CsNi₂₀Sn₄Te₈ [P4/mmm]; a learned potential, on slabs that it relaxed and DFT didn't; mean surface energy γ of the equilibrium morphology (slabs relaxed by ML force field, not by DFT): 0.35 J m⁻²; area fraction of the dominant facet family in the Wulff shape (MLIP-relaxed slabs, no DFT relaxation): 76 %; Wulff shape flatness (MLIP-relaxed slabs, no DFT relaxation): 6.01; elongation of the Wulff polyhedron based on surface slabs relaxed by a machine-learned force field instead of DFT: 1; sphericity Ψ of the Wulff construction from slabs optimized with a machine-learned interatomic potential and not with DFT: 0.57